Co₃NiPt₄Se₁₆ in P1; PET-OMat-S (machine-learned potential) (remark: doubtful: it includes the strain energy of another functional's geometry); alloy formation enthalpy from the P1 parent compounds CoPtSe₄ and NiPtSe₄ -2.156 meV/atom